## Ti6Ni17Ge4Si3 (space group Fmm2), neutral Ni vacancy
r²SCAN results
net moment change per monovacancy (ΔM_vac): 0.00 Bohr magnetons

## AgAlSi2O6 (space group C2/c), neutral O vacancy
HSE06 results
net moment change per monovacancy (ΔM_vac): 0.00 Bohr magnetons

## Mg-Rh-In compound MgRh5In4 (space group C2/m), neutral In vacancy
r²SCAN results
net moment change per monovacancy (ΔM_vac): 0.00 Bohr magnetons

## Ca6Cd2As2S5 (space group R-3m), neutral S vacancy
r²SCAN results
net moment change per monovacancy (ΔM_vac): 0.00 Bohr magnetons

## Sc3SbS6 (space group P-3), neutral S vacancy
r²SCAN+rVV10 results
net moment change per monovacancy (ΔM_vac): 0.00 Bohr magnetons

## CaGaN (calcium gallium nitride) (space group P4/nmm), neutral N vacancy
r²SCAN+rVV10 results
net moment change per monovacancy (ΔM_vac): 0.00 Bohr magnetons

## baddeleyite-type tantalum oxynitride, neutral O vacancy
r²SCAN results
net moment change per monovacancy (ΔM_vac): 0.00 Bohr magnetons

## L10 iron platinum (space group P4/mmm), neutral Fe vacancy
r²SCAN results
net moment change per monovacancy (ΔM_vac): -1.93 Bohr magnetons

## Mo3Se4 (space group R-3), neutral Se vacancy
r²SCAN results
net moment change per monovacancy (ΔM_vac): 0.00 Bohr magnetons

## Sr5Te2S3 (space group P-3m1), neutral S vacancy
r²SCAN+rVV10 results
net moment change per monovacancy (ΔM_vac): 0.00 Bohr magnetons

## CaY2Se4 (calcium yttrium selenide) (space group I-42d), neutral Y vacancy
r²SCAN+rVV10 results
net moment change per monovacancy (ΔM_vac): 0.00 Bohr magnetons

## BiInS (bismuth indium sulfide) (space group C2/m), neutral S vacancy
r²SCAN+rVV10 results
net moment change per monovacancy (ΔM_vac): 0.00 Bohr magnetons

## Ba-Pd-Zn compound BaPd2Zn2 (space group I4/mmm), neutral Ba vacancy
r²SCAN results
net moment change per monovacancy (ΔM_vac): 0.00 Bohr magnetons